crystal, symmetry, case, theory, minimum direct G0W0 band gap (HSE06 starting point) [eV], "smallest vertical gap relative to the band gap Eg, both from HSE06-based G₀W₀ [eV]"
Sn12CuSi16P3, "P1, no. 1", start: HSE06, G₀W₀@HSE06, 0.42, 0.05